{"compound": "ZrNb2Co9", "space_group": "R-3m", "method": "r2SCAN", "volume [Å³/atom]": 12.8}
{"compound": "RbPaNb2O8 (rubidium protactinium niobium oxide)", "space_group": "#164", "method": "r2SCAN", "volume [Å³/atom]": 20.5}